DFT results

When In3 Rb1 S5 (P2/m, monoclinic) is calculated with r²SCAN+rVV10, the vibrational entropy (50 K) is 48.6 J/(mol K), the vibrational entropy (100 K) is 120.6 J/(mol K), the vibrational entropy (200 K) is 236.7 J/(mol K), the vibrational entropy (298 K) is 316.8 J/(mol K), the vibrational entropy (600 K) is 468.0 J/(mol K) and the vibrational entropy (1000 K) is 581.4 J/(mol K).
Measurements on Co3 O4 (Fd-3m) find a standard entropy of 114.22 J/(mol K) (298 K). We ran r²SCAN+U on Co3 O4 (Fd-3m, cubic) and found that its vibrational entropy (50 K) is 2.8 J/(mol K), its vibrational entropy (100 K) is 14.7 J/(mol K), its vibrational entropy (200 K) is 53.9 J/(mol K), its vibrational entropy (298 K) is 94.5 J/(mol K), its vibrational entropy (600 K) is 193.9 J/(mol K) and its vibrational entropy (1000 K) is 277.2 J/(mol K).